Computed values

NdCu9Al2 (space group I41/amd, tetragonal)
functional: r²SCAN
interband imaginary permittivity ε″ at 3 eV: 8.4
interband imaginary permittivity ε″ at 5 eV: 6.4

Nb3Cr8Al (space group R3m, rhombohedral)
functional: r²SCAN
interband imaginary permittivity ε″ at 0.5 eV: 67
interband imaginary permittivity ε″ at 0.75 eV: 51
interband imaginary permittivity ε″ at 1 eV: 42
interband imaginary permittivity ε″ at 1.25 eV: 38
interband imaginary permittivity ε″ at 1.5 eV: 40
interband imaginary permittivity ε″ at 2 eV: 44

Ni2Pt2SnSi (space group P4mm, tetragonal)
functional: r²SCAN
interband imaginary permittivity ε″ at 0.5 eV: 45
interband imaginary permittivity ε″ at 0.75 eV: 37
interband imaginary permittivity ε″ at 1 eV: 37
interband imaginary permittivity ε″ at 1.25 eV: 33
interband imaginary permittivity ε″ at 1.5 eV: 32
interband imaginary permittivity ε″ at 2 eV: 20

Nb12Sn3Sb (space group Pmmm, orthorhombic)
functional: r²SCAN
interband imaginary permittivity ε″ at 0.5 eV: 78
interband imaginary permittivity ε″ at 0.75 eV: 49
interband imaginary permittivity ε″ at 1 eV: 36
interband imaginary permittivity ε″ at 1.25 eV: 39
interband imaginary permittivity ε″ at 1.5 eV: 37
interband imaginary permittivity ε″ at 2 eV: 26

Y3Mg3RhCuAu (space group P-6, hexagonal)
functional: r²SCAN
interband imaginary permittivity ε″ at 0.5 eV: 81
interband imaginary permittivity ε″ at 0.75 eV: 62
interband imaginary permittivity ε″ at 1 eV: 38
interband imaginary permittivity ε″ at 1.25 eV: 21
interband imaginary permittivity ε″ at 1.5 eV: 24
interband imaginary permittivity ε″ at 2 eV: 18

La3MgAl2 (space group P-3m1, trigonal)
functional: r²SCAN
interband imaginary permittivity ε″ at 0.5 eV: 48
interband imaginary permittivity ε″ at 0.75 eV: 23
interband imaginary permittivity ε″ at 1 eV: 34
interband imaginary permittivity ε″ at 1.25 eV: 38
interband imaginary permittivity ε″ at 1.5 eV: 35
interband imaginary permittivity ε″ at 2 eV: 25

Rh2Cu2Zn3 (space group R-3m)
functional: r²SCAN
interband imaginary permittivity ε″ at 0.5 eV: 76
interband imaginary permittivity ε″ at 0.75 eV: 46
interband imaginary permittivity ε″ at 1 eV: 29
interband imaginary permittivity ε″ at 1.25 eV: 19
interband imaginary permittivity ε″ at 1.5 eV: 17
interband imaginary permittivity ε″ at 2 eV: 17

AgAuIn2 (space group Amm2)
functional: r²SCAN
interband imaginary permittivity ε″ at 0.5 eV: 58
interband imaginary permittivity ε″ at 0.75 eV: 72
interband imaginary permittivity ε″ at 1 eV: 69
interband imaginary permittivity ε″ at 1.25 eV: 39
interband imaginary permittivity ε″ at 1.5 eV: 30
interband imaginary permittivity ε″ at 2 eV: 20

Pt2CuIn (space group P4/mmm, tetragonal)
functional: r²SCAN
interband imaginary permittivity ε″ at 0.5 eV: 61
interband imaginary permittivity ε″ at 0.75 eV: 81
interband imaginary permittivity ε″ at 1 eV: 36
interband imaginary permittivity ε″ at 1.25 eV: 22
interband imaginary permittivity ε″ at 1.5 eV: 22
interband imaginary permittivity ε″ at 2 eV: 18

Y5Pd2Al4 (space group Pbam)
functional: r²SCAN
interband imaginary permittivity ε″ at 0.5 eV: 69
interband imaginary permittivity ε″ at 0.75 eV: 39
interband imaginary permittivity ε″ at 1 eV: 32
interband imaginary permittivity ε″ at 1.25 eV: 28
interband imaginary permittivity ε″ at 1.5 eV: 25
interband imaginary permittivity ε″ at 2 eV: 19

Sr2Mg3Zn4 (space group Cmce, orthorhombic)
functional: r²SCAN
interband imaginary permittivity ε″ at 3 eV: 6.8
interband imaginary permittivity ε″ at 5 eV: 2.6

SrZn6Si2 (space group P4/mmm)
functional: r²SCAN
interband imaginary permittivity ε″ at 0.5 eV: 48
interband imaginary permittivity ε″ at 0.75 eV: 37
interband imaginary permittivity ε″ at 1 eV: 42
interband imaginary permittivity ε″ at 1.25 eV: 37
interband imaginary permittivity ε″ at 1.5 eV: 32
interband imaginary permittivity ε″ at 2 eV: 28

Sc2PdAl (space group P4/mmm, tetragonal)
functional: r²SCAN
interband imaginary permittivity ε″ at 0.5 eV: 33
interband imaginary permittivity ε″ at 0.75 eV: 35
interband imaginary permittivity ε″ at 1 eV: 38
interband imaginary permittivity ε″ at 1.25 eV: 30
interband imaginary permittivity ε″ at 1.5 eV: 20
interband imaginary permittivity ε″ at 2 eV: 16

Y3Mg3IrPd2 (space group P-62m, hexagonal)
functional: r²SCAN
interband imaginary permittivity ε″ at 0.5 eV: 76
interband imaginary permittivity ε″ at 0.75 eV: 47
interband imaginary permittivity ε″ at 1 eV: 40
interband imaginary permittivity ε″ at 1.25 eV: 30
interband imaginary permittivity ε″ at 1.5 eV: 21
interband imaginary permittivity ε″ at 2 eV: 14

La4Pd2Ag5 (space group P2/m)
functional: r²SCAN
interband imaginary permittivity ε″ at 0.5 eV: 84
interband imaginary permittivity ε″ at 0.75 eV: 44
interband imaginary permittivity ε″ at 1 eV: 36
interband imaginary permittivity ε″ at 1.25 eV: 25
interband imaginary permittivity ε″ at 1.5 eV: 19
interband imaginary permittivity ε″ at 2 eV: 11

Ca2RhIn (space group Cm, monoclinic)
functional: r2SCAN+rVV10
interband imaginary permittivity ε″ at 0.5 eV: 55
interband imaginary permittivity ε″ at 0.75 eV: 30
interband imaginary permittivity ε″ at 1 eV: 20
interband imaginary permittivity ε″ at 1.25 eV: 13
interband imaginary permittivity ε″ at 1.5 eV: 12
interband imaginary permittivity ε″ at 2 eV: 14